DFT results

Task: estimate the PBEsol result for YLuAl2O6 (R3, no. 146).
Answer: unit-cell volume (hexagonal axes) 333.8 Å³ and number of formula units Z 3

Q: What does PET-OMat-S (machine-learned potential) give for Fe4Al (I4/m, no. 87)?
A: The cell volume is 120.1 Å³, the number of atoms in the cell is 10 and the volume per atom is 12.01 Å³.

Task: estimate the PBE result for Y5Ni2Bi (I4/mcm).
Answer: cell volume V (Z = 4) 804.8 Å³

Task: estimate the PET-OMat-S (machine-learned potential) result for La5Ga2 (C2/c, no. 15) (remark: doubtful: it relaxed to a cell whose proportions differ from the given one's by over 8%).
Answer: unit cell volume 897.5 Å³ and number of atoms in the cell 28

Task: estimate the CHGNet 0.3.0+D3(BJ) (machine-learned potential) result for HZO (HfZrO4) (P2_1, no. 4).
Answer: unit cell volume (12 atoms) 140.9 Å³

Task: estimate the rev-vdW-DF2 result for ScHI2 (P6_3/mmc, no. 194).
Answer: unit cell volume 188.1 Å³, number of atoms in the cell 8 and volume per atom 23.51 Å³

Task: estimate the PBE result for MnRhSb (F-43m, no. 216).
Answer: conventional cell volume 227.0 Å³, number of atoms in the cell 12 and volume per atom 18.92 Å³

Q: What does r2SCAN give for Zr3CuC (Cmcm)?
A: The unit cell volume is 343.6 Å³ and the number of formula units Z is 4.

Q: What does PBE+U give for Bi4CrCo3O12 (R3)?
A: The cell volume (hexagonal axes) is 765.6 Å³ and the number of formula units Z is 3.

Task: estimate the PBEsol result for CoPd (R-3m, no. 166).
Answer: unit cell volume (hexagonal axes, 6 atoms) 76.40 Å³

Task: estimate the rSCAN result for lanthanum diphosphide (LaP2) (Fm-3m, no. 225).
Answer: volume of the conventional unit cell 319.1 Å³ and number of atoms in the cell 12

Task: estimate the PBEsol result for LuTaS4 (C2/c, no. 15).
Answer: volume of the unit cell (24 atoms) 485.7 Å³

Task: estimate the r2SCAN+D4 result for AgAuZnCl4 (I-4, no. 82).
Answer: unit cell volume (Z = 2) 341.2 Å³ and volume per atom 24.37 Å³

Task: estimate the PBEsol result for SnMgGe2N4 (Cm).
Answer: unit cell volume 213.2 Å³, number of atoms in the cell 16 and volume per atom 13.32 Å³

Task: estimate the r2SCAN+U result for Ca2TiWO6 (P2_1/c, no. 14).
Answer: unit-cell volume 232.4 Å³ and number of formula units Z 2

Q: What does PBEsol give for Zr4CuSnC2 (P-6m2, no. 187)?
A: The unit cell volume is 132.5 Å³ and the number of formula units Z is 1.

Task: estimate the PBEsol result for Ti3NbCo8 (R3m, no. 160).
Answer: cell volume V (hexagonal axes) 428.5 Å³ and number of formula units Z 3

Q: What does r2SCAN+rVV10 give for vanadocene (C10H10V)?
A: The cell volume V is 391.4 Å³ and the number of formula units Z is 2.

Q: What does HSE06 give for Mg3Al2O6 (C2/m, no. 12)?
A: The unit cell volume (22 atoms) is 202.2 Å³.

Q: What does r2SCAN give for MgIn4Sn2Te5I4 (P3m1, no. 156)?
A: The volume of the unit cell is 605.1 Å³, the number of formula units Z is 1 and the volume per atom is 37.82 Å³.

Q: What does r2SCAN give for ScPdSn (F-43m, no. 216)?
A: The unit cell volume is 258.6 Å³, the number of atoms in the cell is 12 and the volume per atom is 21.55 Å³.

Q: What does LDA give for GaAlB3N5 (R3m)?
A: The volume of the unit cell (hexagonal axes, 30 atoms) is 230.8 Å³ and the volume per atom is 7.694 Å³.

Q: What does r2SCAN give for Cu2TiSn (P4/mmm, no. 123)?
A: The unit cell volume (Z = 1) is 61.52 Å³ and the volume per atom is 15.38 Å³.

Task: estimate the r2SCAN+U result for NaMnMoO4F (C2/c).
Answer: unit-cell volume (Z = 4) 476.5 Å³ and volume per atom 14.89 Å³